Simulation summary

Ti₄ZnInN₂ (P-6m2) | r2SCAN meta-GGA | theoretical E_gap 0.0 eV
Y₃AlS₆ (Cmc2₁) | TASK | theoretical E_gap 3.4 eV
Sc₆BTe₅ (C2/m) | HSE06 hybrid DFT | theoretical E_gap 0.0 eV